{"formula": "ordered PtSe0.25S0.75", "sg": "#115", "xc": "RPBE", "RPBE adsorption energy of O [eV]": 1.70}